Calculated properties

SnP₂ (Pa3̄) by r²SCAN -> orbital-resolved DOS at EF for Sn 5s (eV⁻¹ per Sn atom) 0.11, orbital-resolved DOS at EF for Sn 5p (eV⁻¹ per Sn atom) 0.029, orbital-resolved DOS at EF for P 3p (eV⁻¹ per P atom) 0.19
VPt₆Ag (P4/mmm) by r²SCAN -> ρλ along the worst axis 14.7 ×10⁻¹⁶ Ω m²
copper cadmium germanium selenide (001)/AlInP₂ (001) [zincblende (100)] by r²SCAN+rVV10 -> interface separation energy 1.47 J/m², shortest distance across the interface 2.23 angstrom, interfacial dipole -0.44 eV
Bi₂In₄S₉ (P3̄c1), erbium dopant on a bismuth site, growth conditions giving the lowest defect formation energy by r²SCAN with HSE06 band edges -> formation energy (EF = Eg/2) 0.05 eV
PaFeSb (F4̄3m) by r²SCAN -> shear modulus μ 57 GPa, Young's modulus E 143 GPa
10H-silicon carbide (P3m1), start: r²SCAN by G0W0 from r²SCAN -> lowest direct QP gap from one-shot GW starting from r2SCAN 4.50 eV, energy of the minimum direct gap above Eg in r²SCAN-based G₀W₀ 1.22 eV [measured: SiC (cubic, F-43m): smallest direct gap 6.0 eV (300 K)]
Ba₂Ni₂Zn (Immm) by r²SCAN -> g(EF) 0.78 per eV per atom
LT-magnesium nickel hydride by r²SCAN+SOC -> Seebeck coefficient α at 900 K without doping -422 uV/K
MgInAlS₄ (P3m1) by r²SCAN+rVV10 -> shear modulus μ 21 GPa, Young's modulus E 53 GPa
La₄PAsSb₂ (P2/m), +0.5% [001] uniaxial strain by HISS+SOC -> calculated band-gap energy 0.00 eV
a-Ca₃Al₂ by r²SCAN (remark: a learned potential made the glass) -> density d 1.87 g/cm^3
LaLuH₄ (P4/nmm), (2,2) superlattice by PBEsol -> B0 79 GPa
HfSnO₄ (I4̄m2) by r²SCAN -> min. optical phonon freq. at Γ (imag. as negative) 131.7 1/cm, average κL at 300 K 21.60 W/(m·K), 300 K lattice thermal conductivity (LTC) transverse to the c axis 26.17 W/(m·K), average κL at 300 K (isotopically pure) 21.88 W/(m·K)
monoclinic lanthanum vanadate by r²SCAN -> ratio of bulk to shear moduli (K/G) 2.48, longitudinal acoustic velocity 5.67 km s⁻¹, transverse wave speed cT 2.90 km s⁻¹, Debye-averaged speed of sound 3.25 km s⁻¹, θD 403 K, minimum lattice thermal conductivity κ_min 1.1 W/(m·K)
RhV₃O₉ (C2/c), holes by r²SCAN+SOC (remark: The undoped crystal's own electrons and holes change the coefficient by 10 μV/K or more up to 10¹⁹ per cm³ at 900 K, and the second set's often at heavier doping and lower temperature too. Those values, of which some even have their sign reversed, hang on the gap, and on giving electrons and holes the same relaxation time. r2SCAN usually makes a gap too narrow. HSE06 gives these bands a gap of 2.19 eV) -> Seebeck coefficient at 900 K and a carrier concentration of 1e+18 cm⁻³ -227 uV/K, Seebeck coefficient at 900 K and a carrier concentration of 1e+19 cm⁻³ 450 uV/K, Seebeck coefficient at 900 K and a carrier concentration of 1e+20 cm⁻³ 373 uV/K, Seebeck coefficient at 900 K and a carrier concentration of 1e+21 cm⁻³ 172 uV/K
FeAlF₆ (P3̄1c) by r²SCAN+U -> calculated smallest direct band-gap energy Eg,dir 4.15 eV
Ge₅Te₄S (Imm2) by the study of doping limits (r²SCAN+rVV10, against HSE06's band edges) -> EC − EF at the n-type doping limit 1.025 eV
Sr₂AuIn (Amm2) by r²SCAN -> polycrystalline transverse sound velocity 1.408 km s⁻¹, ΘD (elastic) 147.1 K
P42/nmc ZrO2(101) on P63/mmc GaS(0001) by r²SCAN+rVV10 with HSE06 band edges -> VBM of ZrO₂ relative to GaS -1.60 eV, CBM of ZrO₂ relative to GaS 1.81 eV
La₂RuIr₃Si₄ (P4̄m2) by r²SCAN -> electric field gradient Vzz at La -9.50 ×10²¹ V/m², asymmetry parameter of the electric field gradient at La 0.09, magnitude of e²qQ/h at the La site 47.3 MHz, highest zero-field quadrupole resonance frequency of the La nuclei 10.1 MHz, asymmetry parameter of the electric field gradient at Ru 0.00
Ca3PdGa3Sn2 (P-62m) by r²SCAN (remark: doubtful) -> mean density of states in a window of roughly ±0.2 eV centred on EF 0.334 states/eV per atom
CaPt₃CuB (P6/mmm) by r²SCAN -> volume 15.6 Å³/atom
Ag₂ZnSiSe₂S₂ (C2) by r²SCAN -> mean separation ⟨d⟩ between selenium and its 4 closest neighbors 2.514 angstrom, mean separation ⟨d⟩ between sulfur and its 4 closest neighbors 2.406 angstrom
SrTl₂Po₂ (R3̄m) by r²SCAN+rVV10 -> electric field gradient Vzz at Sr 0.29 ×10²¹ V/m², asymmetry parameter of the electric field gradient at Sr 0.00, magnitude of e²qQ/h at the Sr site 2.11 MHz, highest zero-field quadrupole resonance frequency of the Sr nuclei 0.351 MHz, electric field gradient Vzz at Tl 0.32 ×10²¹ V/m², asymmetry parameter of the electric field gradient at Tl 0.00